Simulation summary

We ran DFT-r2SCAN on Sr2Ir5Zn12 (space group R-3m) and found that its magnetization is 0.026 T and its DOS spin polarization at EF is -3 %.
We ran DFT-r2SCAN on Sc12Mg3Hf (space group P4/mmm) and found that its magnetic moment per atom is 0.00 μB per atom.
We ran r2SCAN+rVV10 on monoclinic Rb2BaO2 (space group P21/c) and found that its ΔHf is -1.77 eV/atom.
When rhombohedral InAl3Sb2As2 (space group R3m) is calculated with DFT-HSE06, the theoretical smallest valence-to-conduction band gap at the same k-point is 0.917 eV and the reciprocal of the direction-averaged inverse hole effective mass is 0.182 mₑ.
When orthorhombic BaSrSnS4 (space group Ama2) is calculated with MACE-MPA-0 (machine-learned potential), the volume per atom is 29.5 Å^3/atom.
When rhombohedral BaMg12Au6 (space group R-3m) is calculated with DFT-r2SCAN, the absorptive part ε2 of the interband dielectric function averaged from 800 to 2500 nm is 47.
We ran r2SCAN+rVV10 on monoclinic Rb3Bi2NpSe6 (space group C2/m) and found that its Vzz(Bi) is -4.40 ×10²¹ V/m², its EFG asymmetry parameter η at the Bi site is 0.00, its magnitude of the Bi quadrupole coupling constant is 44.9 MHz and its highest pure quadrupole resonance frequency of bismuth is 7.49 MHz.
We ran r2SCAN+rVV10 on orthorhombic InSiAs (space group Imm2) and found that its me* along a is 0.15 mₑ, its electron m* (∥ c) is 0.58 mₑ and its conduction-band effective mass along b is 0.59 mₑ.